Crystal, Space group, Case, expt., Method, Remark, Result
TlCuHg2F8, P-1, -, -, r2SCAN+U, -, avg. Bader charge (Tl) 1.53 e; avg. Bader charge (Cu) 1.41 e; avg. Bader charge (Hg) 1.34 e; avg. Bader charge (F) -0.70 e
Sr6Sc2Al4O15, C2, -, -, DFT (r2SCAN), -, average phonon frequency of the Sr atoms 133 cm⁻¹; average phonon frequency of the Sc atoms 294 cm⁻¹; average phonon frequency of the Al atoms 496 cm⁻¹; average phonon frequency of the O atoms 411 cm⁻¹
NbFe4Zn, F-43m, -, -, DFT (r2SCAN), -, compression modulus 161 GPa
La2PtO4, Cmce, -, -, r2SCAN + SOC, "The undoped crystal's own electrons and holes change the coefficient by 10 μV/K or more up to 10¹⁸ per cm³ at 600 K and up to 10²⁰ at 900 K, and the second set's often at heavier doping and lower temperature too. Those values, of which some even have their sign reversed, hang on the gap, and on giving electrons and holes the same relaxation time. r2SCAN usually makes a gap too narrow. HSE06 gives these bands a gap of 1.76 eV", undoped conductivity σ along lattice vector a divided by scattering time τ at 600 K 0.00020 ×10¹⁸ per Ω m s; undoped conductivity σ along lattice vector a divided by scattering time τ at 900 K 0.0024 ×10¹⁸ per Ω m s; undoped electrical conductivity over relaxation time along the b axis at 600 K 0.021 ×10¹⁸ per Ω m s; undoped electrical conductivity over relaxation time along the b axis at 900 K 0.39 ×10¹⁸ per Ω m s; undoped electrical conductivity over relaxation time along the c axis at 600 K 0.021 ×10¹⁸ per Ω m s; undoped electrical conductivity over relaxation time along the c axis at 900 K 0.39 ×10¹⁸ per Ω m s
FeRhNbO6, P42nm, -, -, r2SCAN+U, -, principal EFG component V_zz at the Fe site -2.70 ×10²¹ V/m²; asymmetry parameter η of the Fe EFG tensor 0.96; principal EFG component V_zz at the Rh site -13.9 ×10²¹ V/m²; asymmetry parameter η of the Rh EFG tensor 0.13; principal EFG component V_zz at the Nb site 4.68 ×10²¹ V/m²; asymmetry parameter η of the Nb EFG tensor 0.01
TiTaCo2, P4/mmm, -, -, DFT (r2SCAN), -, absorptive part of the interband relative permittivity at 3 eV 23; absorptive part of the interband relative permittivity at 5 eV 12
V3Se4, C2/m, -, -, PBEsol+DMFT at 600 K with a fixed double counting, -, "percentage of magnetic-ion-derived states at the poorer edge of the DMFT gap E_g, reported as 0 if E_g is zero or set by a wide band 0.00 %"
La2SbO5, P21/c, -, -, r2SCAN+rVV10, -, cell volume per atom 15.3 Å^3/atom
Y6BiAs5, C2/m, -, -, r2SCAN+rVV10, -, single-crystal elastic constant C46 19.4 GPa
FeIrO4, I41md, -, -, r2SCAN+U, -, net magnetization per magnetic atom after relaxation of the spin directions 0.00 μB
Ti3Zn, Pmmn, -, -, DFT (r2SCAN), -, absorptive part of the interband relative permittivity at 0.5 eV 70; absorptive part of the interband relative permittivity at 0.75 eV 48; absorptive part of the interband relative permittivity at 1 eV 44; absorptive part of the interband relative permittivity at 1.25 eV 39; absorptive part of the interband relative permittivity at 1.5 eV 30; absorptive part of the interband relative permittivity at 2 eV 25
Na4Sr3P4, Immm, -, -, hybrid DFT (HSE06), -, theoretical minimum direct band gap 1.04 eV; bandgap calculated with spin–orbit coupling (SOC) 0.83 eV
InBN2, P-4m2, -1.5% biaxial strain in the (110) plane, -, DFT (r2SCAN), -, total energy per atom referenced to zero strain 5.681 meV/atom; ⟨σ_∥⟩ (tension positive) -5.904 GPa
HfTeS4, C2/m, -, -, r2SCAN+rVV10 shifted to the HSE06 gap, -, refractive index at 589 nm nearly normal to the bc plane 3.22; b-axis refractive index at 589 nm 4.86; principal refractive index at 589 nm (axis inclined 4° to c) 5.52
ZrRhPdZn, I-4m2, -, -, DFT (r2SCAN), -, absorptive part of the interband relative permittivity at 0.5 eV 17; absorptive part of the interband relative permittivity at 0.75 eV 17; absorptive part of the interband relative permittivity at 1 eV 30; absorptive part of the interband relative permittivity at 1.25 eV 29; absorptive part of the interband relative permittivity at 1.5 eV 24; absorptive part of the interband relative permittivity at 2 eV 21
CrCu2Pd, Fm-3m, -, -, DFT (r2SCAN), not the ground state, single-crystal elastic constant C12 140.4 GPa; single-crystal elastic constant C44 97.35 GPa; highest spin moment of any atom 3.809 μB; Poisson's ratio from the Hill-averaged bulk and shear moduli 0.390
ZrTi2GeO8, Cm, at 10 GPa, -, DFT (r2SCAN), -, unit-cell edge length a 10.39 Å; unit-cell parameter b 3.764 Å; unit-cell edge length c 7.497 Å; crystal density 4.707 g/cc; mean NN distance 1.889 Å; minimum first-shell distance around O 1.845 Å
La6In5Sn, Immm, -, -, DFT (r2SCAN), -, absorptive part of the interband relative permittivity at 3 eV 9.8; absorptive part of the interband relative permittivity at 5 eV 5.9
α-Li7VN4, -, "neutral vacant Li site (next to 5 Li, 4 N and 1 V), 48-atom cell", -, r2SCAN+D3(BJ)-ATM, "doubtful: the moment doesn't fit the electron count, so bands are partly filled on this k-mesh", total spin moment per cell 0.852 μB; highest spin moment of any atom 0.207 μB
BaRuAs, P4/nmm, +1% biaxial strain in the (001) plane, -, hybrid DFT (HSE06), -, lowest q = 0 optical phonon frequency ν_opt (minus sign if imaginary) 62.66 cm⁻¹
defect chalcopyrite ZnIn2Se4, -, -, -, r2SCAN + SOC, -, undoped conductivity σ along lattice vector a divided by scattering time τ at 900 K 0.00094 ×10¹⁸ per Ω m s; undoped electrical conductivity over relaxation time along the c axis at 900 K 0.00078 ×10¹⁸ per Ω m s
V3WMn2, P4/mmm, -, -, DFT (r2SCAN), -, single-crystal elastic constant C11 272 GPa; single-crystal elastic constant C12 40.6 GPa; single-crystal elastic constant C13 57.9 GPa; single-crystal elastic constant C33 298 GPa; single-crystal elastic constant C44 94.7 GPa; single-crystal elastic constant C66 97.3 GPa
Ag5Te3, I4/mcm, -, -, hybrid DFT (HSE06), -, bandgap calculated with spin–orbit coupling (SOC) 0.00 eV
TbPtP, P-6m2, -, -, DFT (r2SCAN), -, avg. Bader charge (Tb) 1.78 e; avg. Bader charge (Pt) -1.10 e; avg. Bader charge (P) -0.68 e
Rb2HoTmSe4, P2/m, -, -, r2SCAN+rVV10, 4f levels left out, distance to the convex hull 0.0 meV/atom; crystal density 5.79 g/cc
Zr5NiSb9, P4/n, -, -, DFT (r2SCAN), -, D(E_F) with spin-orbit interaction 0.41 per eV per atom
alpha-MoSi2, -, -, "bulk modulus 193.5 GPa (tetragonal, sample density 6.041 g/cm3, about 97% dense)", "PET-OMat, Reuss's bound at 300 K, on a structure that the potential relaxed and DFT didn't", -, compression modulus 195 GPa
DySBr, Pmmn, -, -, r2SCAN+rVV10, -, average atomic basin volume of dysprosium from Bader analysis 15.8 Å³; average atomic basin volume of sulfur from Bader analysis 31.3 Å³; average atomic basin volume of bromine from Bader analysis 39.1 Å³
AcGaWO6, P312, -, -, DFT (r2SCAN), -, electron effective mass for density of states calculations 1.1 mₑ; effective conduction band density of states (300 K) 2.8e+19 cm⁻³; gap to the next-higher conduction band 0.83 eV; valence-band hole effective mass 1.9 mₑ; hole density-of-states effective mass 5.7 mₑ; hole effective density of states (Nv) at room temperature 3.4e+20 cm⁻³
C6H8Cl2N2Pt, P2/c, -, -, r2SCAN+rVV10 shifted to the HSE06 gap, -, principal refractive index at 589 nm (axis inclined 11° to c) 1.78; real part of the refractive index at 589 nm with the electric field 15° off the a axis 1.94; b-axis refractive index at 589 nm 1.94
fcc Ni(100)/tetragonal PrOCl(001) contact, -, -, -, r2SCAN+rVV10 with HSE06 band edges, this method failed a lab check: a barrier's change between two metals on one substrate; 4f levels left out, electron injection barrier 2.12 eV; hole injection barrier 3.78 eV
Sr3Ni2O6, R-3c, -, -, r2SCAN+U, -, m_e* in the ab plane 6.7 mₑ; c-axis electron effective mass 8.0 mₑ